Q: What does DFT-r2SCAN give for orthorhombic intermetallic ScNiIn$_{2}$ (No. 63)?
A: The bulk modulus is 98 GPa.

Q: What does DFT-PBEsol give for tetragonal intermetallic MgTaRuCu (No. 131)?
A: The volume is 14.9 Å³/atom.

Q: What does r2SCAN+rVV10 give for amorphous Ge34As26Se40 (remark: a learned potential made the glass)?
A: The electronic dielectric constant is 11.4 and the static dielectric constant is 17.8.

Q: What does DFT-r2SCAN give for β1-Cu3Al (Fm-3m)?
A: The volume is 12.1 Å³/atom.